Simulation summary

Task: estimate the PET-OMat-S (machine-learned potential) result for Zn2SSe (Pmn21).
Answer: formation energy per atom -0.76 eV per atom

Q: What does DFT-r2SCAN give for MgZn4O5 (I-4)?
A: The formation energy per atom is -1.87 eV per atom.